r²SCAN+rVV10 gives 1T-HfS2 (space group P-3m1) a lowest optical vibration at Γ of 158 cm⁻¹ and a highest vibration at Γ, with the longitudinal shift of 335 cm⁻¹.